RbCa2InBr6 (space group P21/m) by r2SCAN+rVV10 → unit-cell volume (Z = 2) 641.0 Å³
Ga2BP2As (space group I-4m2) by PBEsol → unit-cell volume 212.5 Å³, number of atoms in the cell 12
Sc2SnTe4 (space group C2/m) by vdW-DF3-opt2 → unit-cell volume 441.8 Å³, number of formula units Z 2
SiC (space group Cm) by PBEsol → unit-cell volume (Z = 12) 268.7 Å³
Cr3C14Te6 (space group P-3) by r2SCAN → unit-cell volume 406.9 Å³, number of formula units Z 1, volume per atom 17.69 Å³
ScPtAl (space group I4mm) by r2SCAN → unit-cell volume (Z = 2) 103.6 Å³
4H-Cu by SevenNet-l3i5 (machine-learned potential) → unit-cell volume (4 atoms) 47.14 Å³
GeH2 (space group P212121, orthorhombic) by r2SCAN+rVV10 → unit-cell volume (Z = 4) 147.8 Å³